We ran r²SCAN on tetragonal Pd2AgH2 [I4/mmm, no. 139] and found that its density is 10.25 g/cm³, its energy above competing phases is 25 meV/atom and its states at Fermi level is 0.17 per eV per atom.

We ran r2SCAN+U on rhombohedral Co3Al3Cr2O12 [R-3, no. 148] and found that its density is 5.19 g/cm³ and its energy above competing phases is 61 meV/atom.

We ran r²SCAN on triclinic YHfTaO6 [P-1, no. 2] and found that its density is 8.46 g/cm³ and its cohesive energy is 7.54 eV/atom.

When monoclinic VTcO4 [Pc, no. 7] is calculated with r2SCAN+U, the magnetic moment is 0.00 μB/atom.

When cubic K5Na3O4 [P-43m, no. 215] is calculated with GGA-PBE, the volume is 19.8 Å³/atom.

When monoclinic BaTaNbO6 [P2, no. 3] is calculated with r²SCAN, the formation energy is -3.19 eV/atom.

When monoclinic Zr5N4Se4 [P2/m, no. 10] is calculated with r²SCAN, the density is 5.95 g/cm³, the energy above competing phases is 58 meV/atom and the cohesive energy is 6.20 eV/atom.

When InGaS2 [I4/mcm] is calculated with rev-vdW-DF2, the formation energy is -0.44 eV/atom.

We ran r²SCAN on orthorhombic TlBiMo2O8 [Ima2, no. 46] and found that its formation energy is -1.86 eV/atom.

When rhombohedral FrPdF3 [R-3m, no. 166] is calculated with HSE06, the formation energy is -1.97 eV/atom.

We ran r²SCAN on Th3SiC [Cmcm] and found that its magnetic moment is 0.00 μB/atom.

When cubic La3Cu3Sb4 [I-43d, no. 220] is calculated with r2SCAN+rVV10, the density is 7.63 g/cm³, the energy above competing phases is -17 meV/atom and the cohesive energy is 4.59 eV/atom.

When hexagonal BaInSn4 [P6/mmm, no. 191] is calculated with r²SCAN, the density is 6.59 g/cm³, the energy above competing phases is 73 meV/atom, the cohesive energy is 3.21 eV/atom and the states at Fermi level is 0.44 per eV per atom.

When GaBP2 [P3m1] (+2.4% biaxial strain in the (0001) plane) is calculated with GGA-PBEsol, the strain normal to the (0001) plane is -0.597 %.

When monoclinic LiPS4 [C2/m, no. 12] (gap: HSE06, wavelength: 589, thickness: 500) is calculated with r2SCAN+rVV10, the calculated Kane energy of the transition across the least direct gap is 0.01 eV.

We ran r2SCAN+rVV10 on monoclinic KAlTe2 [P2_1/c, no. 14] and found that its volume is 33.5 Å³/atom.